Calculated properties

PBEsol predicts that intermetallic NiRhIr (Imm2) has a unit cell volume of 76.26 Å³ and a number of formula units Z of 2. LDA predicts that cubic antiperovskite K3OCl has a unit cell volume of 125.4 Å³ and a number of formula units Z of 1. PBEsol predicts that Au4Ag4Si (gold silver silicide) (I4/mmm) has a unit cell volume (Z = 2) of 298.2 Å³. LDA predicts that SiH (P-3m1) has a unit cell volume (4 atoms) of 59.57 Å³ and a volume per atom of 14.89 Å³. r2SCAN gives YRu2GeSi (I4mm) a unit cell volume of 170.6 Å³, a number of atoms in the cell of 10 and a volume per atom of 17.06 Å³. r2SCAN gives intermetallic Ca2CuZn4Ga3 (P-4m2) a unit cell volume (Z = 1) of 183.8 Å³. HSE06 gives Cs2Rb2HgSb2 (cesium rubidium mercury antimonide) (R-3m) a unit cell volume (hexagonal axes) of 1125 Å³, a number of atoms in the cell of 21 and a volume per atom of 53.58 Å³. r2SCAN gives Rb3K3BaHfNb6O21 (R3) a unit cell volume (hexagonal axes) of 1412 Å³ and a number of formula units Z of 3. r2SCAN predicts that NaLuPd6B2 (Fm-3m) has a unit cell volume (Z = 4) of 600.8 Å³. optB88-vdW predicts that PtPbSbO6 (P312) has a unit cell volume (Z = 1) of 123.7 Å³. PBEsol gives Rh4Co (I4/mmm) a unit cell volume (10 atoms) of 129.2 Å³ and a volume per atom of 12.92 Å³. r2SCAN+D3(BJ) gives Cu2VSeS3 (Cm) a unit cell volume (14 atoms) of 291.1 Å³ and a volume per atom of 20.79 Å³. r2SCAN gives Ge3PO4F3 (P1) a unit cell volume of 179.8 Å³ and a number of atoms in the cell of 11. SevenNet-l3i5+D3(BJ) (machine-learned potential) predicts that InGaTe2 (P63mc) has a unit cell volume (8 atoms) of 260.1 Å³. HSE06+D3 predicts that epsilon-indium monoselenide (P-6m2) has a unit cell volume (Z = 4) of 240.5 Å³. r2SCAN predicts that La2SnO (lanthanum tin oxide) (Cmcm) has a unit cell volume of 443.2 Å³ and a number of atoms in the cell of 16.